Calculated properties

RuNiCu in P4mm, on the lattice of CoNiCu
functional: hybrid DFT (HSE06)
density of states within about 0.2 eV of the Fermi level: 0.707 states/eV per atom

beta-CuSe
functional: r²SCAN+rVV10
nearest neighbours (Cu–Se): 2.29 Å